Calculated properties

Formula & Symmetry & Method & Result \\
\hline
PuTeCl & P2$_{1}$/m, no. 11 & r2SCAN+rVV10 & unit cell volume (6 atoms) 194.0 Å³; volume per atom 32.33 Å³ \\
In2Ag2SeSTe2 & P1 & HSE06 & unit cell volume 240.9 Å³; number of formula units Z 1 \\
Li4GaCr3O8 & P2/m & r2SCAN+U & unit cell volume (16 atoms) 140.2 Å³ \\
ScCuSnS3 & Cmc21 & MACE-MPA-0 (machine-learned potential) & unit cell volume 500.2 Å³; number of atoms in the cell 24; volume per atom 20.84 Å³ \\
manganese tetraboride & P2$_{1}$/c, no. 14 & vdW-DF-cx & unit cell volume (20 atoms) 143.6 Å³ \\
BaSrZnBi$_{2}$ & Cmc2$_{1}$, no. 36 & PBEsol & unit cell volume (Z = 4) 689.4 Å³ \\
GaAl$_{2}$Sb$_{3}$ & Imm2, no. 44 & PBEsol & unit cell volume (Z = 2) 349.1 Å³ \\
Ca$_{2}$CoAg & P4/mmm, no. 123 & MACE-MPA-0 (machine-learned potential) & unit cell volume (4 atoms) 91.65 Å³ \\